orthorhombic SrScPd2Al4 in Amm2, No. 38; DFT (r2SCAN); elastic modulus c44: 32.7 GPa; elastic modulus c55: 37.1 GPa; elastic modulus c66: 75.9 GPa
Mg2InIrO6 in R3; r²SCAN shifted to the HSE06 gap; static index of refraction (electronic only): 2.58; ε∞: 6.63; index of refraction at 589 nm: 1.73; optical anisotropy Δn in the long-wavelength limit: 0.238; refractive-index anisotropy at 589 nm: 1.308; direct absorption onset at α = 1 μm⁻¹: 1.55 eV
trigonal Hf3GaCN in P-3m1, No. 164; DFT (r2SCAN); Hf–C nearest-neighbor distance: 2.22 Å; Hf–N nearest-neighbor distance: 2.27 Å; Hf–Ga nearest-neighbor distance: 2.87 Å
monoclinic Sr4AgIn in P2_1/m, No. 11; DFT (r2SCAN); free-carrier plasma frequency: 1.93 eV; rms band velocity at the Fermi level: 2.75 ×10⁵ m/s; product of resistivity and mean free path: 39.9 ×10⁻¹⁶ Ω m²; min. plasma freq.: 1.70 eV; maximum plasma frequency: 2.14 eV; ρ × λ (best axis): 32.2 ×10⁻¹⁶ Ω m²
hexagonal Rh6In3B2Sn2 in P-62m, No. 189, neutral Sn-on-In antisite defect (SnIn), supercell size: 26 atoms, reference: pure elements; PET-OMAD-S (machine-learned potential); energy of formation: -0.4 eV
hexagonal Ti5MnSn3 in P6_3/mcm, No. 193; DFT (r2SCAN); density of states at the Fermi level with spin-orbit coupling: 0.82 per eV per atom
hexagonal Y3CuSiS7 in P6_3, No. 173; DFT (r2SCAN); ordinary index of refraction no (E ⊥ c): 2.635; nc: 2.575
monoclinic Hg2Be3Se3Te2 in Cm, No. 8, +1% [010] uniaxial strain; DFT (PBEsol); volume per atom: 23 Å³ per atom
triclinic C10H18Cu2N4O10 in P-1, No. 2; r²SCAN+rVV10; conduction-band effective mass at 19° from [10−1]: 12 m0; conduction-band effective mass at 8° from [101]: 20 m0
rhombohedral ordered Hf0.5Ti0.5N in R-3m, No. 166; DFT (r2SCAN); bulk modulus: 274 GPa
monoclinic Ba6Pt3Sb in P2_1/m, No. 11; DFT (r2SCAN); volume per atom: 39 Å³ per atom
trigonal Pd3Au2Bi in P-3m1, No. 164; DFT (r2SCAN); Pd 4d projected DOS at the Fermi level (states/eV per Pd atom): 0.33; Au 5d projected DOS at the Fermi level (states/eV per Au atom): 0.12; Bi 6s projected DOS at the Fermi level (states/eV per Bi atom): 0.091; Bi 6p projected DOS at the Fermi level (states/eV per Bi atom): 0.50
aluminum phosphate (0001) [P3_121] on top of Y6WO12 (10-11) [R-3]; r²SCAN+rVV10 with HSE06 band edges; valence band offset ΔEv (positive if lower in the substrate): -1.67 eV; conduction band offset ΔEc (positive if lower in the substrate): 1.75 eV
triclinic Ba2Cu2CrF12 in P-1, No. 2, (1-10) slab, outermost layer F, subsurface F, F and Cu; DFT (r2SCAN); m_loc of the uppermost Cu sites: 0.79 μB; m_loc of the uppermost Cr sites: 1.85 μB
cubic NiPdGaAl in F-43m, No. 216; DFT (r2SCAN); ⟨q_Bader⟩(Ni): -0.73 e; ⟨q_Bader⟩(Pd): -1.47 e; ⟨q_Bader⟩(Ga): 0.37 e; ⟨q_Bader⟩(Al): 1.83 e
V2OF5 in P1; hybrid DFT (HSE06); largest absolute integrated magnetization in any V atomic sphere: 1.48 μB; largest absolute integrated magnetization in any O atomic sphere: 0.17 μB